Computed values

| Crystal | Symmetry | Theory | Result |
|---|---|---|---|
| Al2Cu2S3Se | C2, monoclinic | DFT-r2SCAN | largest longitudinal piezoelectric stress constant 0.16 C/m²; piezoelectric coefficient d33 maximized over crystal orientation 1.5 pC/N; maximum shear piezoelectric coefficient d 2.5 pC/N; hydrostatic charge coefficient dh (absolute value) 0.4 pC/N; maximum longitudinal piezoelectric voltage coefficient g33* 20.9 mV m/N; highest electromechanical coupling constant K² (thickness mode) 0.2 % |
| AsSe2Te | P1, triclinic | r²SCAN+rVV10 and r²SCAN | largest longitudinal piezoelectric stress constant 0.26 C/m²; piezoelectric coefficient d33 maximized over crystal orientation 19.5 pC/N; hydrostatic charge coefficient dh (absolute value) 19.0 pC/N; maximum longitudinal piezoelectric voltage coefficient g33* 295 mV m/N; highest electromechanical coupling constant K² (thickness mode) 5.4 %; max. thickness-shear k² 3.8 % |
| Zr2NiRuBi2 | I-42d | DFT-r2SCAN | largest longitudinal piezoelectric stress constant 0.76 C/m²; piezoelectric coefficient d33 maximized over crystal orientation 7.0 pC/N; maximum shear piezoelectric coefficient d 13.0 pC/N; hydrostatic charge coefficient dh (absolute value) 0.0 pC/N; maximum longitudinal piezoelectric voltage coefficient g33* 27.4 mV m/N; highest electromechanical coupling constant K² (thickness mode) 1.2 % |
| O6PdSrW | P312, trigonal | DFT-r2SCAN | largest longitudinal piezoelectric stress constant 0.23 C/m²; piezoelectric coefficient d33 maximized over crystal orientation 3.1 pC/N; maximum shear piezoelectric coefficient d 7.8 pC/N; hydrostatic charge coefficient dh (absolute value) 0.0 pC/N; maximum longitudinal piezoelectric voltage coefficient g33* 20.6 mV m/N; highest electromechanical coupling constant K² (thickness mode) 0.2 % |
| chalcopyrite-type CuN2P | - | DFT-r2SCAN | largest longitudinal piezoelectric stress constant 0.19 C/m²; piezoelectric coefficient d33 maximized over crystal orientation 0.7 pC/N; maximum shear piezoelectric coefficient d 1.4 pC/N; hydrostatic charge coefficient dh (absolute value) 0.0 pC/N; maximum longitudinal piezoelectric voltage coefficient g33* 7.9 mV m/N; highest electromechanical coupling constant K² (thickness mode) 0.1 % |
| Na10Sn12Sr | I-43m, cubic | DFT-r2SCAN | largest longitudinal piezoelectric stress constant 0.19 C/m²; piezoelectric coefficient d33 maximized over crystal orientation 5.7 pC/N; maximum shear piezoelectric coefficient d 10.0 pC/N; hydrostatic charge coefficient dh (absolute value) 0.0 pC/N; maximum longitudinal piezoelectric voltage coefficient g33* 36.9 mV m/N; highest electromechanical coupling constant K² (thickness mode) 0.5 % |
| Ba(OH)2·H2O | Pmc21, orthorhombic | r²SCAN+rVV10 and r²SCAN | largest longitudinal piezoelectric stress constant 0.25 C/m²; piezoelectric coefficient d33 maximized over crystal orientation 11.2 pC/N; maximum shear piezoelectric coefficient d 15.1 pC/N; hydrostatic charge coefficient dh (absolute value) 3.8 pC/N; maximum longitudinal piezoelectric voltage coefficient g33* 176 mV m/N; highest electromechanical coupling constant K² (thickness mode) 2.3 % |
| B2O9S2 | C2, monoclinic | r²SCAN+rVV10 and r²SCAN | largest longitudinal piezoelectric stress constant 0.19 C/m²; piezoelectric coefficient d33 maximized over crystal orientation 2.1 pC/N; maximum shear piezoelectric coefficient d 3.1 pC/N; hydrostatic charge coefficient dh (absolute value) 3.1 pC/N; maximum longitudinal piezoelectric voltage coefficient g33* 54.3 mV m/N; highest electromechanical coupling constant K² (thickness mode) 0.7 % |
| Ag2AlAsS4 | P1, triclinic | DFT-r2SCAN | largest longitudinal piezoelectric stress constant 0.55 C/m²; piezoelectric coefficient d33 maximized over crystal orientation 21.2 pC/N; maximum shear piezoelectric coefficient d 32.5 pC/N; hydrostatic charge coefficient dh (absolute value) 19.5 pC/N; maximum longitudinal piezoelectric voltage coefficient g33* 220 mV m/N; highest electromechanical coupling constant K² (thickness mode) 10.4 % |
| CuInAl4Se8 | C2 | DFT-r2SCAN | largest longitudinal piezoelectric stress constant 0.16 C/m²; piezoelectric coefficient d33 maximized over crystal orientation 2.3 pC/N; maximum shear piezoelectric coefficient d 4.8 pC/N; hydrostatic charge coefficient dh (absolute value) 0.2 pC/N; maximum longitudinal piezoelectric voltage coefficient g33* 29.4 mV m/N; highest electromechanical coupling constant K² (thickness mode) 0.4 % |
| Au2GeS4Sr | I222, orthorhombic | r²SCAN+rVV10 and r²SCAN | largest longitudinal piezoelectric stress constant 0.55 C/m²; hydrostatic charge coefficient dh (absolute value) 0.0 pC/N; maximum longitudinal piezoelectric voltage coefficient g33* 240 mV m/N; highest electromechanical coupling constant K² (thickness mode) 5.0 %; max. thickness-shear k² 28.9 %; thin-film piezo coefficient e31f (max.) 1.11 C/m² |
| yttrium pyrogermanate | P43212, tetragonal | DFT-r2SCAN | largest longitudinal piezoelectric stress constant 0.00 C/m²; piezoelectric coefficient d33 maximized over crystal orientation 0.0 pC/N; maximum shear piezoelectric coefficient d 1.9 pC/N; hydrostatic charge coefficient dh (absolute value) 0.0 pC/N; maximum longitudinal piezoelectric voltage coefficient g33* 0.0 mV m/N; highest electromechanical coupling constant K² (thickness mode) 0.0 % |